Calculated properties

| formula | space group | functional | result |
|---|---|---|---|
| orthorhombic Ge3MoSiW | Amm2 | DFT-r2SCAN | volume of the conventional unit cell 175.8 Å³; number of atoms in the cell 12; volume per atom 14.65 Å³ |
| MgCdTe2 | Pm | r2SCAN+D3(BJ) | cell volume (8 atoms) 272.9 Å³; volume per atom 34.12 Å³ |
| rhombohedral magnesium osmium molybdenum oxide (Mg23OsMo8O48) | R3 | DFT-HSE06 | unit cell volume (hexagonal axes, Z = 3) 2506 Å³ |
| cristobalite-like BO4P | - | DFT-r2SCAN | conventional cell volume (12 atoms) 126.5 Å³ |
| KBa2Nb3O10 | I-4m2 | DFT-r2SCAN | unit cell volume (32 atoms) 505.9 Å³; volume per atom 15.81 Å³ |
| tetragonal sodium calcium antimonide (Na2CaSb2) | P4/mbm | r2SCAN+rVV10 | unit cell volume (Z = 2) 308.6 Å³ |
| CaIrB | P-6m2 | PET-OMat-S (machine-learned potential) | unit cell volume (3 atoms) 51.07 Å³ |
| orthorhombic intermetallic AuAg2CuIn12 | Pmm2 | DFT-r2SCAN | conventional cell volume (Z = 1) 391.6 Å³; volume per atom 24.47 Å³ |
| orthorhombic As2CdGe | Amm2 | DFT-PBE | unit cell volume 859.4 Å³; number of atoms in the cell 32 |
| rhombohedral S3SeW2 | R3m | r2SCAN+rVV10 | cell volume (hexagonal axes) 675.7 Å³; number of formula units Z 6 |
| cubic silver aluminum sulfide (AgAl5S8) | F-43m | r2SCAN+rVV10 | unit-cell volume (Z = 4) 1028 Å³ |
| monoclinic niobium arsenide (NbAs2) | C2/m | DFT-r2SCAN | volume of the conventional unit cell (12 atoms) 218.3 Å³ |